At the DFT-PBEsol level, W<sub>2</sub>Pt<sub>2</sub>AlCu (P2<sub>1</sub>/m, monoclinic) ((001) plane strained biaxially by -3%) shows a N(E) within ~0.4 eV of E<sub>F</sub> of 0.455 states/eV per atom, an energy difference ΔE with respect to the unstrained lattice of 33.46 meV per atom and an average in-plane normal stress (+ tensile, − compressive) of -13.13 GPa.
According to DFT-r2SCAN, a Cu substitutional on Mn (4-fold site) in Mn<sub>5</sub>NiS<sub>8</sub> (I-4m2, tetragonal) (substituted fraction x = 1/10) has a N(E) within ~0.4 eV of E<sub>F</sub> of 0.391 states/eV per atom, a spin polarization ratio near the Fermi energy of 93.26 %, a net μ<sub>spin</sub> per cell of 22 Bohr magnetons and a maximum local spin moment of 4.022 Bohr magnetons.
At the GAM level, Nb2SnReSe8 (Cm) (+2.25% uniaxial strain along [010]) shows a N(E) within ~0.4 eV of E<sub>F</sub> of 0.417 states/eV per atom.
According to MS1, a Ca substitutional on Ga in B2 CoGa (dopant: Ca, 6.25%) has a N(E) within ~0.4 eV of E<sub>F</sub> of 0.498 states/eV per atom.
At the HSEsol level, D022 tantalum trialuminide (I4/mmm, tetragonal) shows a N(E) within ~0.4 eV of E<sub>F</sub> of 0.124 states/eV per atom.
At the r2SCAN+rVV10 level, a Li substitutional on Si in HfNi<sub>2</sub>Si<sub>2</sub> (I4/mmm, tetragonal) (dopant: Li, 25%) shows a N(E) within ~0.4 eV of E<sub>F</sub> of 0.605 states/eV per atom.
According to DFT-HSE06, a B substitutional on C (next to 2 Nb and 4 Zr) in Zr<sub>3</sub>NbC<sub>4</sub> (Cmmm, orthorhombic) (dopant: B, 12.5%) has a N(E) within ~0.4 eV of E<sub>F</sub> of 0.145 states/eV per atom.
According to r2SCAN+rVV10, a neutral Ta vacancy in TaMoIr2Co4 (Amm2) (32-atom cell) has a N(E) within ~0.4 eV of E<sub>F</sub> of 0.726 states/eV per atom, a spin polarization ratio near the Fermi energy of -34.70 %, a net μ<sub>spin</sub> per cell of 17.55 Bohr magnetons and a maximum local spin moment of 1.672 Bohr magnetons.
At the SCAN+rVV10 level, Li2TaO3 (C2/m) (Imm2 order) shows a N(E) within ~0.4 eV of E<sub>F</sub> of 0.172 states/eV per atom.
According to DFT-r2SCAN, La<sub>10</sub>Ag<sub>8</sub>ZnPt (I4/mmm, tetragonal) has a N(E) within ~0.4 eV of E<sub>F</sub> of 0.919 states/eV per atom.
At the r2SCAN+rVV10+SOC level, HfFeCoGa (F-43m) shows a N(E) within ~0.4 eV of E<sub>F</sub> of 0.297 states/eV per atom.
At the DFT-PBEsol level, an O substitutional on B (site 1 of 3) in BaYB<sub>12</sub> (P4/mmm, tetragonal) (substituted fraction x = 1/24) shows a N(E) within ~0.4 eV of E<sub>F</sub> of 0.076 states/eV per atom.
According to DFT-r2SCAN, Sr<sub>4</sub>SbTe<sub>3</sub> (Pm-3m, cubic) has a N(E) within ~0.4 eV of E<sub>F</sub> of 0.535 states/eV per atom.
At the DFT-PBEsol level, SrPt<sub>2</sub>Zn<sub>4</sub> (P4<sub>2</sub>/mnm, tetragonal) shows a N(E) within ~0.4 eV of E<sub>F</sub> of 0.289 states/eV per atom.
At the r2SCAN+SOC level, PtAu4Ag (Cmc21) shows a N(E) within ~0.4 eV of E<sub>F</sub> of 0.352 states/eV per atom.
At the BEEF-vdW level, Ti2IrO5 (C2/m) shows a N(E) within ~0.4 eV of E<sub>F</sub> of 0.386 states/eV per atom, a spin polarization ratio near the Fermi energy of 59.90 % and a maximum local spin moment of 0.574 Bohr magnetons.
According to r2SCAN+rVV10, a neutral O-site vacancy in Sr<sub>2</sub>FeNiO<sub>6</sub> (Fm-3m, cubic) (simulation box of 40 atoms) (remark: doubtful) has a N(E) within ~0.4 eV of E<sub>F</sub> of 0.288 states/eV per atom, a spin polarization ratio near the Fermi energy of -9.32 % and a net μ<sub>spin</sub> per cell of 18.18 Bohr magnetons.
At the DFT-HSE06 level, ScCu4Sn (F-43m) shows a N(E) within ~0.4 eV of E<sub>F</sub> of 0.526 states/eV per atom.
At the GFN1-xTB (tight binding) level, a neutral Nb interstitial in NbW2MoS8 (Pmm2) (24-atom cell) (remark: doubtful: the cells may differ in a second way, such as a distortion that only some of them made, so their differences needn't come from the stated change) shows a N(E) within ~0.4 eV of E<sub>F</sub> of 0.384 states/eV per atom.
According to r2SCAN+SOC, a Rh substitutional on Pt in Pt<sub>2</sub>Sn<sub>3</sub> (P6<sub>3</sub>/mmc, hexagonal) (dopant: Rh, 25%) has a N(E) within ~0.4 eV of E<sub>F</sub> of 0.306 states/eV per atom.
According to DFT-HSE06, Ti<sub>5</sub>CuNi<sub>2</sub> (P4/mmm, tetragonal) has a N(E) within ~0.4 eV of E<sub>F</sub> of 1.133 states/eV per atom.
At the DFT-r2SCAN level, ordered Ge<sub>2.5</sub>Si<sub>1.5</sub>C<sub>3</sub> (Cm, monoclinic) ((001) plane strained biaxially by -2%) shows a N(E) within ~0.4 eV of E<sub>F</sub> of 0.097 states/eV per atom and an average in-plane normal stress (+ tensile, − compressive) of -6.523 GPa.
At the DFT-HSE06 level, MnCu<sub>2</sub>Ge (Cmcm, orthorhombic) shows a N(E) within ~0.4 eV of E<sub>F</sub> of 0.258 states/eV per atom, a spin polarization ratio near the Fermi energy of -18.43 %, a maximum local spin moment of 4.253 Bohr magnetons and a ΔE<sub>mix</sub> vs. P63/mmc Mn<sub>3</sub>Ge and P63/mmc Cu<sub>3</sub>Ge of -56.06 meV per atom.
At the DFT (LDA) level, an As substitutional on N in Sc<sub>3</sub>GeN<sub>2</sub> (P6<sub>3</sub>/mmc, hexagonal) (substituted fraction x = 1/12) shows a N(E) within ~0.4 eV of E<sub>F</sub> of 0.219 states/eV per atom.